First-principles data

We ran DFT (PBEsol) on ZrNbN2 (space group P4/mmm) (remark: without LO-TO splitting) and found that its top optical phonon is 532 cm⁻¹. We ran DFT (r2SCAN) on Al3NP2 (space group P3m1) (-3% biaxial strain in the (0001) plane) (remark: without LO-TO splitting) and found that its top optical phonon is 697 cm⁻¹. We ran PET-OMat-S (machine-learned potential) on cubic B₁₂Nb (space group Fm3̄m) (remark: without LO-TO splitting) and found that its top optical phonon is 1135 cm⁻¹. When SrCa2As2 (space group P-3m1) is calculated with PET-OMat-S+D3(BJ) (machine-learned potential) (remark: without LO-TO splitting), the top optical phonon is 219 cm⁻¹.